Calculated properties

PdSnTe3 (P21/m) was studied in r2SCAN+rVV10, where its cell volume V (Z = 2) equals 290.9 Å³.
SnHgCu$_{2}$S$_{2}$Se$_{2}$ (C2, No. 5) was studied in DFT (PBEsol), where its unit cell volume equals 359.0 Å³ and its number of atoms in the cell equals 16.